Simulation summary

r²SCAN+rVV10 predicts that rock-salt TiN [Fm-3m] has a volume of the conventional unit cell of 75.44 Å³, a number of atoms in the cell of 8 and a volume per atom of 9.430 Å³.